When K2PtP2 (space group Cmcm) is calculated with DFT (LDA), the conventional cell volume is 481.2 Å³ and the number of formula units Z is 4.
When Cd3Sn5S8 (space group Fmm2) is calculated with rev-vdW-DF2, the conventional cell volume is 1588 Å³ and the number of atoms in the cell is 64.
We ran optB88-vdW on LiAuP2 (space group C2/m) and found that its conventional cell volume (Z = 2) is 153.2 Å³ and its volume per atom is 19.15 Å³.
We ran PBE+D3(BJ) on Ga8Te4SeS3 (space group P3m1) and found that its conventional cell volume is 416.6 Å³ and its number of atoms in the cell is 16.
When Sn2HfS3Se3 (space group P3m1) is calculated with DFT (LDA), the conventional cell volume is 206.6 Å³, the number of atoms in the cell is 9 and the volume per atom is 22.95 Å³.
When CsCl-type CoAl is calculated with DFT-PBEsol, the conventional cell volume is 22.49 Å³, the number of formula units Z is 1 and the volume per atom is 11.24 Å³.
We ran PET-OMat-S (machine-learned potential) on AuGa2 (space group P4/mmm) and found that its conventional cell volume is 57.53 Å³ and its number of atoms in the cell is 3.
We ran DFT-r2SCAN on Ba2Ca13Pt6In3 (space group C2/m) and found that its conventional cell volume is 2789 Å³ and its number of atoms in the cell is 96.
We ran PBE+D4 on AlGaCl6 (space group C2) and found that its conventional cell volume is 363.1 Å³ and its number of formula units Z is 2.
When InAl4P3Sb2 (space group R3m) is calculated with PET-OMAD-S (machine-learned potential), the conventional cell volume (hexagonal axes) is 739.3 Å³ and the number of atoms in the cell is 30.
We ran PET-OMAD-S (machine-learned potential) on 4H-Ag (space group P63/mmc) and found that its conventional cell volume is 66.48 Å³ and its number of atoms in the cell is 4.
When Ni3Pd3Pt2 (space group Immm) is calculated with DFT-r2SCAN, the conventional cell volume is 217.9 Å³ and the number of formula units Z is 2.
We ran PBE+U on Rb3CrV2O8 (space group P-3m1) and found that its conventional cell volume (Z = 1) is 231.7 Å³.
We ran DFT-r2SCAN on InGaN2 (space group R-3m) and found that its conventional cell volume (hexagonal axes, 12 atoms) is 131.8 Å³ and its volume per atom is 10.98 Å³.
We ran r2SCAN+rVV10 on TlPbTe2Cl2 (space group P-1) and found that its conventional cell volume (Z = 2) is 364.1 Å³.
When Ca2AgGa (space group Amm2) is calculated with DFT-r2SCAN, the conventional cell volume is 211.0 Å³ and the number of atoms in the cell is 8.
When V7Mo (space group P4/mmm) is calculated with AM05, the conventional cell volume (Z = 1) is 106.5 Å³ and the volume per atom is 13.32 Å³.
We ran DFT-r2SCAN on CaLa4Zn (space group P4/mmm) and found that its conventional cell volume (Z = 1) is 212.4 Å³.
We ran PBE+D3(BJ) on MgZnCl4 (space group C2/m) and found that its conventional cell volume is 261.6 Å³, its number of formula units Z is 2 and its volume per atom is 21.80 Å³.
We ran MACE-MPA-0 (machine-learned potential) on MnVO3 (space group R3c) (remark: doubtful: it relaxed to a cell whose proportions differ from the given one's by over 8%) and found that its conventional cell volume (hexagonal axes) is 330.0 Å³ and its number of atoms in the cell is 30.
We ran PBE+SOC on Sn3PbSe2Te2 (space group I4/mmm) and found that its conventional cell volume (Z = 2) is 494.4 Å³.
When V2MnCo (space group P4/mmm) is calculated with vdW-DF-cx, the conventional cell volume is 46.49 Å³ and the number of atoms in the cell is 4.
We ran DFT-PBE on Nb2C (space group P-3m1) and found that its conventional cell volume is 42.41 Å³ and its number of formula units Z is 1.
When Mg2ZnNi (space group P4/mmm) is calculated with DFT (LDA), the conventional cell volume (4 atoms) is 58.23 Å³.